First-principles data

## triclinic BiRuO5 (space group P1)
r2SCAN+rVV10 results
volume: 15.8 Å³/atom

## triclinic Y4Zr3O12 (space group P-1), Zr-on-Y antisite, 2i site at (0.39, 0.7, 0.87)
r2SCAN with HSE06 band edges results
remark: further charges may be stable
unpaired electrons (charge +1): 0.00
unpaired electrons (charge 0): 1
unpaired electrons (charge -2): 1
unpaired electrons (charge -3): 0.00